Simulation summary

formula	symmetry	case	method	result
tetragonal cesium magnesium cadmium arsenide CsMg₂Cd₂As₃	#99	-	DFT-PBEsol	lowest optical phonon frequency at Γ (imaginary shown as negative) 40.28 cm⁻¹
monoclinic titanium mercury chloride Ti₂HgCl₄	#12	pressurized to 2 GPa	r2SCAN+rVV10	lowest optical phonon frequency at Γ (imaginary shown as negative) 17.90 cm⁻¹
tetragonal barium magnesium bismuth fluoride BaMgBiF	#129	+2% biaxial strain in (001), no Poisson relaxation	DFT-PBEsol	lowest optical phonon frequency at Γ (imaginary shown as negative) 51.61 cm⁻¹
tetragonal barium silver gold arsenide Ba₂AgAu₄As₃	#115	-	PET-OMAD-S (machine-learned potential)	lowest optical phonon frequency at Γ (imaginary shown as negative) -34.16 cm⁻¹
HfZrTi2Si2	Cm	-	DFT-PBEsol	lowest optical phonon frequency at Γ (imaginary shown as negative) 130.5 cm⁻¹; EPC constant λ 0.231; mean free path of electrons at room temperature 7.718 nm
SrVF6	R-3m	+2% biaxial strain in the (11-20) plane, other dimensions held	DFT-PBEsol	lowest optical phonon frequency at Γ (imaginary shown as negative) 40.68 cm⁻¹
FrRbAg2Te2	P-3m1	+3.38% shear strain between [11-20] and [1-100]	DFT-r2SCAN	lowest optical phonon frequency at Γ (imaginary shown as negative) 34.36 cm⁻¹
tetragonal lithium iron bromide LiFeBr₄	#82	-	DFT-PBEsol	lowest optical phonon frequency at Γ (imaginary shown as negative) 32.68 cm⁻¹
tetragonal Zr-Zn-In compound Zr₄Zn₃In	#123	-	DFT-PBEsol	lowest optical phonon frequency at Γ (imaginary shown as negative) 104.9 cm⁻¹; phonon-limited basal-plane resistivity at room temperature 26.47 uOhm cm; phonon contribution to the c-axis resistivity at room temperature 40.19 uOhm cm; EPC constant λ 0.423; mean free path of electrons at room temperature 5.694 nm
rhombohedral palladium platinum hydride PdPtH₆	#148	-	SevenNet-l3i5 (machine-learned potential)	lowest optical phonon frequency at Γ (imaginary shown as negative) -431.8 cm⁻¹
tetragonal rubidium uranate	#139	-	r2SCAN+D3(BJ)	lowest optical phonon frequency at Γ (imaginary shown as negative) 80.40 cm⁻¹; average electronic part of the relative permittivity 3.640; direction-averaged n(0) 1.908; signed birefringence (nε − nω) -0.230
Cd5ZnSeS3Te2	Cm	-	PET-OMAD-S (machine-learned potential)	lowest optical phonon frequency at Γ (imaginary shown as negative) 25.15 cm⁻¹